First-principles data

compound  space group  theory  remark  result
Ag$_3$In$_2$  P-3m1  r2SCAN  -  unit cell volume (Z = 1) 105.5 Å³; volume per atom 21.09 Å³
C$_{14}$H$_{12}$Cl$_6$Si$_2$  P-1  rVV10  doubtful: the cell isn't fully relaxed  volume of the unit cell (Z = 1) 442.0 Å³
Ge$_3$Si$_5$  Pmm2  PBEsol  -  cell volume (8 atoms) 167.7 Å³
AsKNi  C2/m  r2SCAN+rVV10  -  unit cell volume (Z = 4) 293.4 Å³; volume per atom 24.45 Å³
AgAuPt  C2/c  r2SCAN  -  volume of the unit cell (12 atoms) 199.0 Å³
In3NPAs  P3m1  r2SCAN  -  unit cell volume 137.8 Å³; number of atoms in the cell 6
β-HgS  F-43m  PET-OMat-S (machine-learned potential)  -  unit cell volume (8 atoms) 215.8 Å³
SiGe  P3m1  GFN1-xTB (tight binding)  -  cell volume 184.7 Å³; number of formula units Z 4
AlTeZr$_3$  Cmcm  PBEsol  -  cell volume 470.1 Å³; number of formula units Z 4
BiCa$_2$K$_2$Sb  P4mm  r2SCAN+rVV10  -  volume of the conventional unit cell (Z = 1) 235.0 Å³
AuBiIn$_2$Sn  P3m1  SCAN+rVV10  -  unit cell volume (5 atoms) 132.3 Å³
LaSSe  Cm  r2SCAN+SOC  -  cell volume V (Z = 4) 339.1 Å³
BaMg$_2$P$_2$  I4/mmm  r2SCAN+rVV10  -  conventional cell volume (Z = 2) 237.6 Å³; volume per atom 23.76 Å³
AgLaO$_3$  P6$_3$cm  MACE-MPA-0 (machine-learned potential)  doubtful  conventional cell volume 476.6 Å³; number of atoms in the cell 30
Ba$_5$HfIn$_3$Nb$_3$O$_{18}$  C2/m  r2SCAN  -  unit cell volume 1705 Å³; number of atoms in the cell 120
HgMg$_5$S$_3$Te$_3$  P3m1  LDA  -  unit cell volume (Z = 1) 332.2 Å³
HfGeH  Cmcm  r2SCAN  -  unit cell volume (Z = 4) 160.7 Å³
Cl$_2$MgTl$_2$  P-3m1  r2SCAN+rVV10  -  conventional cell volume 134.2 Å³; number of formula units Z 1; volume per atom 26.84 Å³
NbSi$_4$Ti  F222  PET-OMat-S (machine-learned potential)  -  unit cell volume (24 atoms) 347.9 Å³
CLi$_2$N$_2$  I4/mmm  r2SCAN  -  unit-cell volume (10 atoms) 94.80 Å³
HoLiSe$_2$  R-3m  r2SCAN+rVV10  -  unit-cell volume (hexagonal axes, 12 atoms) 270.5 Å³
pyrite-type P$_2$Si  -  PBEsol  -  cell volume V (Z = 4) 184.6 Å³
NiCoO2  R-3m  r2SCAN  -  unit cell volume (hexagonal axes, 12 atoms) 113.0 Å³
Cs$_2$S$_9$Sr$_9$  I4/mmm  r2SCAN  -  unit cell volume (Z = 2) 1328 Å³
CdI2-type NiTe$_2$  -  LDA  -  unit cell volume 63.15 Å³; number of atoms in the cell 3
AgI$_4$In  I-4  SCAN+rVV10  -  volume of the unit cell (12 atoms) 482.2 Å³
CCrTaW  P-3m1  PET-OMat-S (machine-learned potential)  -  unit cell volume 107.6 Å³; number of atoms in the cell 8
PON  P-6  r2SCAN  -  conventional cell volume (Z = 6) 276.7 Å³
PTi$_3$  P4$_2$/n  r2SCAN  -  unit cell volume (32 atoms) 491.5 Å³
L21 Pd$_2$SnY  -  PBEsol  -  volume of the conventional unit cell (16 atoms) 300.0 Å³
BiCaO$_3$  R-3  r2SCAN  -  cell volume (hexagonal axes) 453.4 Å³; number of atoms in the cell 30; volume per atom 15.11 Å³
B$_3$H$_{11}$Li$_2$  Pmn2$_1$  r2SCAN  -  volume of the conventional unit cell (Z = 2) 289.3 Å³; volume per atom 9.040 Å³